Simulation summary

With MACE-MPA-0 (machine-learned potential), we obtain for SnRuLaSi [P21/m] a unit-cell volume (Z = 2) of 174.9 Å³.

Calculations on Al6Ga2Mn [P-62m] with HSE yield a volume of the unit cell of 139.9 Å³ and a number of atoms in the cell of 9.

With MACE-MPA-0 (machine-learned potential), we obtain for PtSc2SnO6 [P-6m2] a conventional cell volume of 132.2 Å³ and a number of formula units Z of 1.

With r2SCAN+rVV10, we obtain for Bi3Cd [Pm-3m] a volume of the conventional unit cell of 117.0 Å³, a number of formula units Z of 1 and a volume per atom of 29.26 Å³.

Calculations on ordered Sn0.25Ge0.75Te [Cmmm] with PET-OMat-S (machine-learned potential) yield a unit cell volume of 456.4 Å³, a number of atoms in the cell of 16 and a volume per atom of 28.52 Å³.

With r2SCAN+rVV10, we obtain for ZnMg2As2 [P3m1] a volume of the conventional unit cell of 98.70 Å³ and a number of formula units Z of 1.

Calculations on Ti2RuSi2 [C2/m] with HSE yield a volume of the unit cell of 144.9 Å³ and a number of atoms in the cell of 10.

Calculations on TiCa2O4 [Pba2] with r²SCAN yield a unit cell volume of 174.0 Å³, a number of formula units Z of 2 and a volume per atom of 12.43 Å³.

With GGA-PBEsol, we obtain for Ir6MoTa [P-6m2] a conventional cell volume (Z = 1) of 115.3 Å³ and a volume per atom of 14.41 Å³.

Calculations on CdSr2Ge2OS6 [P-421m] with MS2 yield a cell volume V (24 atoms) of 580.1 Å³ and a volume per atom of 24.17 Å³.

Calculations on V2GdO4 [Imma] with HSE yield a volume of the unit cell of 321.2 Å³ and a number of formula units Z of 4.

With GGA-PBEsol, we obtain for SrNa2GeS4 [I-42m] a unit cell volume of 377.8 Å³ and a number of formula units Z of 2.

Calculations on Nb3TaAs4Se4 [C2] with GGA-PBEsol yield a volume of the unit cell of 441.3 Å³ and a number of formula units Z of 2.

Calculations on CsPbBr3 [P4/mbm] with r2SCAN+rVV10 yield a unit cell volume of 395.0 Å³ and a number of atoms in the cell of 10.

With r²SCAN, we obtain for NaCl-type InP a cell volume of 165.9 Å³ and a number of formula units Z of 4.

With PET-MAD-S 1.6 (machine-learned potential), we obtain for AlGaAsSb [P3m1] a conventional cell volume of 311.2 Å³ and a number of atoms in the cell of 12.

With SevenNet-l3i5 (machine-learned potential), we obtain for Zn2HgMgSe3S [Cm] a unit cell volume of 404.4 Å³ and a number of formula units Z of 2.

With GGA-PBEsol, we obtain for Lu2PBi [R-3m] a conventional cell volume (hexagonal axes) of 289.2 Å³, a number of formula units Z of 3 and a volume per atom of 24.10 Å³.

With DFT-LDA, we obtain for VTa3C4 [Pmmm] a cell volume V of 82.75 Å³, a number of atoms in the cell of 8 and a volume per atom of 10.34 Å³.

With r²SCAN, we obtain for In5Os2Zr4 [P2/m] a conventional cell volume (Z = 1) of 235.6 Å³.

Calculations on YOI [P4/nmm] with PBE+D3(BJ) yield a cell volume (6 atoms) of 139.4 Å³.

Calculations on Hg7Cd24ZnSe32 [P-43m] with r2SCAN+rVV10 yield a volume of the unit cell of 1812 Å³, a number of formula units Z of 1 and a volume per atom of 28.32 Å³.

Calculations on Li5NS [P4/mmm] with r2SCAN+rVV10 yield a unit cell volume of 74.62 Å³, a number of atoms in the cell of 7 and a volume per atom of 10.66 Å³.

With GGA-PBE, we obtain for layered RhLiO2 [R-3m] a unit cell volume (hexagonal axes, 12 atoms) of 117.2 Å³ and a volume per atom of 9.769 Å³.